At the r2SCAN level, Pt₃RhO₅ (P4₂/m) (remark: the magnetic order is undecided) shows a largest atom-resolved magnetic moment of 0.81 Bohr magnetons, a saturation magnetic polarisation Js of 0.00 T, an absolute DOS spin polarization at EF of 0.00 % and a lowest energy among non-FM spin configurations, referenced to FM of -3 meV per magnetic atom. At the r²SCAN+rVV10 level, Cd2TeSe (P-4m2) shows a theoretical energy gap of 0.91 eV. At the MACE-MPA-0 (machine-learned potential) level, TaNb₂MoCo₈ (P3m1) shows a bulk modulus B0 of 216 GPa. At the r²SCAN+rVV10 level, VW₂Se₄S₂ (P3m1) shows an average QTAIM charge of V of 1.54 e, an average QTAIM charge of W of 1.16 e, an average QTAIM charge of Se of -0.57 e and an average QTAIM charge of S of -0.79 e.